Simulation summary

At the HSE06 level, Co at the Si position in glassy HfSiO4 (mean over sites) (remark: this method missed its lab check; a learned potential made the glass) shows an ε_vert(-1→-2) − E_VBM of 4.72 eV, an unrelaxed charge transition level, energy below E_CBM, -1 → -2 in the -1 geometry of 1.22 eV, an ε_vert(-2→-1) − E_VBM of 1.26 eV, an unrelaxed charge transition level, energy below E_CBM, -2 → -1 in the -2 geometry of 4.68 eV, an ε_vert(-3→-2) − E_VBM of 3.89 eV and an unrelaxed charge transition level, energy below E_CBM, -3 → -2 in the -3 geometry of 2.05 eV.